Simulation summary

Task: estimate the r²SCAN+rVV10 result for Hg4CdSe4S in I-4m2.
Answer: bulk modulus K 54 GPa

Task: estimate the r2SCAN result for BaGaN in C2/m, No. 12.
Answer: average Bader charge of Ba 1.32 e, average Bader charge of Ga -0.58 e and average Bader charge of N -0.74 e